Simulation summary

According to r2SCAN meta-GGA, Sb2O2(CO3) (No. 43) has a magnetization M of 0.00 Bohr magnetons per atom.
At the PET-OMat-S (machine-learned potential) level, the magnesium indium carbide Mg3InC (No. 221) shows a lowest optical-branch frequency at the BZ center (negative for an imaginary mode) of 130.8 cm^-1.
According to DFT (PBE), KO4I (No. 88) (remark: doubtful) has a unit-cell edge length c of 13.06 angstrom. When KO4I (I41/a) is measured, a = 5.75, c = 12.63 Å (tetragonal).
At the PET-OMAD-S (machine-learned potential) level, Ba2AsCl (R-3m) shows a lowest optical-branch frequency at the BZ center (negative for an imaginary mode) of 72.36 cm^-1.
At the r2SCAN meta-GGA level, TiFeRu2 (Fm-3m) shows a ΔHf of -0.38 eV atom⁻¹.
According to HSE06@PBE, 2H-aluminium nitride (uniaxially strained by +0.75% along [11-20]) has a computed band gap of 5.47 eV. When unstrained AlN (wurtzite, P63mc) is measured, the band gap is 6.23 eV.
According to r2SCAN meta-GGA, the niobium nickel sulfide Nb2Ni3S8 (No. 55) has a computed Kane energy EP of the lowest direct interband transition of 0.00 eV.
At the HSE06 hybrid DFT level, BiCd2As3Cl4 (Pm) shows a computed direct band gap of 1.30 eV.
At the r2SCAN meta-GGA level, Ga4SiTe4 (No. 82) shows a mean atomic volume of 29.0 Å³ per atom.
At the r²SCAN+rVV10 level, the strontium lead chloride SrPb2Cl6 (No. 189) shows a mass per unit volume of 5.28 g/cc, a formation energy ΔEcp relative to the most competing phases of 11 meV per atom and an atomization energy per atom of 3.72 eV atom⁻¹.
At the PBE+SOC level, NiAs-type SnCu (P63/mmc) (remark: doubtful) shows a Fermi velocity averaged over the Fermi surface of 8.946 10⁵ m/s.
At the r²SCAN+rVV10, from the optical spectrum level, TiP-type zirconium monoarsenide shows an intraband plasma frequency of 2.99 eV.
According to PET-OMAD-S (machine-learned potential), Heusler VFe2Al has a polycrystalline longitudinal elastic wave velocity vl of 7.506 km s⁻¹, a polycrystalline transverse sound velocity of 4.297 km s⁻¹ and a Debye temperature from elastic constants of 635.0 K.
According to HSE06+D3, the lanthanum mercury iodide LaHgI5 (No. 12) has a magnetization M of 0.00 Bohr magnetons per atom.
At the DFT (PBEsol) level, the gallium aluminum antimonide Ga2AlSb3 (No. 119) shows a Voigt–Reuss–Hill shear modulus of 30.38 GPa, a Young's modulus (Voigt–Reuss–Hill average) of 76.39 GPa, an elastic stiffness constant C11 of 98.27 GPa, an elastic stiffness constant C12 of 20.88 GPa and an elastic stiffness constant C13 of 38.32 GPa.
At the HSE06 hybrid DFT level, CaSnP2S6 (No. 7) shows a computed band gap of 2.50 eV.